tetragonal Hf2 Nb2 Zn1 [I4/mmm] | r2SCAN meta-GGA | unscreened plasma energy of free electrons 5.14 eV | least unscreened plasma energy over polarisations 3.35 eV | lowest plasmon 18.81 eV | plasmonic quality −ε1/ε2 at 633 nm 0.01 | sunlight absorbed by an opaque piece 40 % | daylight through a 10 nm film 22 %
tetragonal Pu1 Sb1 [P4/mmm] | r2SCAN+rVV10 | mean Bader basin volume (Pu) 23.1 Å³ | mean Bader basin volume (Sb) 31.1 Å³
orthorhombic Ba3 Ge1 [Cmcm] | r2SCAN+rVV10 | density 4.40 g/cm³ | energy above competing phases 53 meV/atom | cohesive energy 3.13 eV/atom
GaGe2SbTe6 [P1] | r2SCAN's bands fitted to HSE06's (with spin-orbit coupling) | band gap of the bands used, in HSE06 with spin-orbit coupling 0.67 eV
tetragonal Ba1 O4 Tc1 [I4_1/a] | r2SCAN meta-GGA | energy above hull 0.0 meV/atom | cohesive energy 5.53 eV/atom | density 4.93 g/cm³
rhombohedral B6 O12 Ra2 Yb1 [R-3] | r2SCAN meta-GGA | mean Bader basin volume (Ra) 28.2 Å³ | mean Bader basin volume (Yb) 14.8 Å³ | mean Bader basin volume (B) 1.6 Å³ | mean Bader basin volume (O) 16.0 Å³
monoclinic La2 O9 Si1 Ti2 [C2/m], vacant O site (Va(O)), 8j site at (0.16, 0.26, 0.48), most favorable growth conditions for the defect | r2SCAN with HSE06 band edges (remark: further charges may be stable) | formation energy with Fermi level in mid gap -2.32 eV
monoclinic C16H8F2N2O2 [P2_1/c] | r2SCAN+rVV10 shifted to the HSE06 gap | refractive index at long wavelengths 2.15 | electronic permittivity 4.61 | birefringence at long wavelengths 0.476 | birefringence at 589 nm 1.400 | onset of direct absorption at 1 per μm 1.56 eV
tetragonal Au1 Co2 Hf1 [P4/mmm] | r2SCAN meta-GGA | field gradient's asymmetry (Hf) 0.00 | field gradient Vzz (Co) -1.04 ×10²¹ V/m²
triclinic Ge3 N6 W1 [P-1], without spin polarization | r2SCAN meta-GGA | density 7.41 g/cm³ | cohesive energy 4.89 eV/atom
rhombohedral Rh1 Sr2 Zn1 [R3m] | SevenNet-l3i5 (machine-learned potential) | shear modulus (Hill average) 6.79 GPa | Young's modulus (Hill average) 17.97 GPa | elastic constant C11 61.07 GPa | elastic constant C12 38.90 GPa | elastic constant C13 3.03 GPa | elastic constant C33 10.10 GPa
KLiMnO2 [C2/m], spins alternating (010) planes | HISS | calculated band gap 3.26 eV
Ba2HfZrF12 [C222], +1% biaxial strain in the (100) plane | DFT (PBEsol) | energy relative to the unstrained cell 1.099 meV/atom | mean in-plane stress, positive in tension 1.759 GPa
InBO3(10-14) on cubic C(100) | r2SCAN+rVV10 | work of separation 1.88 J/m² | shortest distance across 1.40 Å | interface dipole -0.517 eV
tetragonal Ni1 Pt2 Zr1 [P4/mmm] | r2SCAN meta-GGA | absorption of a small sphere in water (400 to 700 nm) 7.0 μm²/μm³ | absorption of a small sphere in water (700 to 1350 nm) 1.6 μm²/μm³
rhombohedral LaAlO3 [R-3c], Hf on Al's site next to N on O's site | HSE06 hybrid DFT (remark: Hf_Al–N_O(+4) has rearranged away from the named sites; Hf_Al–N_O(+4) may not be converged) | net spin moment (charge +4) 0 μB
ZnSc2VO6 [P1] | r2SCAN+U | electron effective mass 4.20 electron masses
rhombohedral Ir1 Ru3 Zr2 [R-3m], biaxial ε∥ = +1.5%, (0001) plane | PET-OMAD-S (machine-learned potential) | volume 16.4 Å³ per atom
orthorhombic Pd2 Sn9 Sr3 [Immm] | r2SCAN meta-GGA | field gradient Vzz (Pd) 0.82 ×10²¹ V/m² | field gradient's asymmetry (Pd) 0.13 | quadrupole coupling size (Pd) 13.1 MHz | highest NQR line (Pd) 3.92 MHz
orthorhombic Ge1 O1 [P2_12_12_1] | r2SCAN's bands fitted to HSE06's (with spin-orbit coupling) | band gap of the bands used, in HSE06 with spin-orbit coupling 1.63 eV
orthorhombic La1 Ru1 Sn2 [Cmcm] | r2SCAN meta-GGA | bulk modulus 92 GPa
cubic perovskite BaRuO3 [Pm-3m], double counting: following, kelvin: 600 | r2SCAN+DMFT at 600 K, paramagnetic | paramagnet's gap by DMFT 0.0 eV | paramagnet's largest lasting local moment along one axis by DMFT 0.99 μB | largest instantaneous local moment along one axis by DMFT 1.75 μB
monoclinic Br2 Cl6 Pt1 [C2/c] | r2SCAN+rVV10 | calculated least direct gap 0.75 eV | calculated band gap with spin-orbit coupling 0.70 eV
natrotantite (Na2Ta4O11), (01-12)-oriented surface, terminated by 0.5 Na (out of NaO), with O, 2 O, Ta, O, Ta, O, Ta, 2 O, O, NaO and TaO beneath, from the bulk band edges | r2SCAN meta-GGA | surface electron affinity 3.71 eV
orthorhombic C1 Hf3 Ni1 [Cmcm] | r2SCAN meta-GGA | magnetic moment 0.00 μB per atom
rhombohedral Li4 Pm1 Tb3 Te8 [R-3m] | r2SCAN+rVV10 (remark: 4f levels left out) | energy above hull 0.0 meV/atom | density 6.01 g/cm³ | formation energy with spin-orbit coupling -1.515 eV/atom
orthorhombic Ag5 Ca2 Zn5 [Pmmm], neutral vacant Ca site (Va(Ca)) (next to 10 Ag and 8 Zn), 24-atom supercell, referenced to the pure elements | HSE06 hybrid DFT (remark: doubtful: it includes the strain energy of another functional's geometry) | formation energy 2.44 eV
monoclinic Ag1 Cs1 Te2 [C2/m] | HSE06 hybrid DFT | calculated least direct gap 1.00 eV | calculated band gap with spin-orbit coupling 0.69 eV | calculated least direct gap with spin-orbit coupling 0.85 eV
monoclinic K1 Se3 [C2], p-type transport | r2SCAN + spin-orbit coupling (remark: The undoped crystal's own electrons and holes change the coefficient by 10 μV/K or more up to 10¹⁸ per cm³ at 600 K and up to 10¹⁹ at 900 K, and the second set's often at heavier doping and lower temperature too. Those values, of which some even have their sign reversed, hang on the gap, and on giving electrons and holes the same relaxation time. r2SCAN usually makes a gap too narrow. HSE06 gives these bands a gap of 1.12 eV) | Seebeck coefficient at 900 K (doping 1e+19 per cm³) 337 μV/K | Seebeck coefficient at 900 K (doping 1e+20 per cm³) 252 μV/K | Seebeck coefficient at 900 K (doping 1e+21 per cm³) 100 μV/K
amorphous 65SnO2·35ZnO | r2SCAN+rVV10 (remark: a learned potential made the glass) | density 6.38 g/cm³
orthorhombic Al2 As2 Ga2 O9 [Pbam] | r2SCAN meta-GGA | mean Bader basin volume (Ga) 8.5 Å³ | mean Bader basin volume (Al) 3.1 Å³ | mean Bader basin volume (As) 15.8 Å³ | mean Bader basin volume (O) 13.3 Å³
CaSc2MgAu4 [R-3m] | r2SCAN meta-GGA | absorption of a small sphere in water (400 to 700 nm) 28 μm²/μm³ | absorption of a small sphere in water (700 to 1350 nm) 5.4 μm²/μm³